Calculations on GdCu6 (space group Pnma) with DFT-r2SCAN yield a magnetic moment of 0.00 μB per atom.
With DFT-r2SCAN, we obtain for the (001) facet of BaIrO3 (barium iridium trioxide) (space group C2/c, no. 15) (half a plane of Ir termination above O) a work function of 4.22 eV.
With DFT-PBEsol, we obtain for ZnHgV2O7 (space group C2/m, no. 12) (C2-ordered, unlike-pair fraction 67%) (remark: doubtful: two programs disagree under PBEsol) an electron effective mass of 2.03 electron masses.
With DFT-r2SCAN, we obtain for NiCuSn2 (space group P-3m1, no. 164) a mean Bader charge (Ni) of -0.46 e, a mean Bader charge (Cu) of -0.25 e and a mean Bader charge (Sn) of 0.36 e.